crystal & symmetry & functional & remark & result \\
\hline
orthorhombic MgGa$_2$O$_4$ (magnesium gallium oxide) & Cmce, orthorhombic & MACE-MPA-0 (machine-learned potential) & - & cell volume (28 atoms) 316.4 Å³ \\
cubic KLiTaNbO$_6$ & F$\bar{4}$3m, cubic & LDA & - & cell volume 482.0 Å³; number of formula units Z 4 \\
Co2Pd3Pt3 & Fmmm & MACE-MPA-0 (machine-learned potential) & not the ground state & cell volume 467.1 Å³; number of formula units Z 4 \\
trigonal GeHfO$_4$ & P312, trigonal & r²SCAN & - & cell volume (Z = 2) 301.0 Å³; volume per atom 25.08 Å³ \\
monoclinic PdPt$_5$ & C2/m, monoclinic & r²SCAN & - & cell volume 182.8 Å³; number of formula units Z 2 \\
rock salt titanium(IV) carbide & - & r2SCAN+rVV10 & - & cell volume 80.91 Å³; number of atoms in the cell 8 \\
tetragonal TlFeS$_2$ & I$\bar{4}$m2, tetragonal & r2SCAN+rVV10 & - & cell volume 177.4 Å³; number of atoms in the cell 8 \\
Ba2ThC6 & Cmmm & r2SCAN+rVV10 & - & cell volume 724.0 Å³; number of formula units Z 4 \\
monoclinic IrSi$_3$As$_3$ & Cm, monoclinic & HSE06 & - & cell volume 256.8 Å³; number of atoms in the cell 14; volume per atom 18.34 Å³ \\
orthorhombic K$_2$CuVS$_4$ & Fddd, orthorhombic & r²SCAN & - & cell volume (Z = 8) 1581 Å³ \\
orthorhombic Co$_2$CSe & Pmn2$_1$, orthorhombic & GGA-PBE & - & cell volume 96.28 Å³; number of atoms in the cell 8 \\
B1 zirconium(III) nitride & - & revTPSS & - & cell volume 96.25 Å³; number of formula units Z 4 \\